First-principles data

compound	symmetry	method	remark	result
Sr4Zn2N2AsP	Pm	PBEsol	-	unit cell volume 215.3 Å³; number of formula units Z 1; volume per atom 21.53 Å³
Mn2Fe3Ni3	P4mm	PBEsol	doubtful: the cells may be in different spin or electronic states, so their differences needn't come from the stated change	cell volume V 85.00 Å³; number of atoms in the cell 8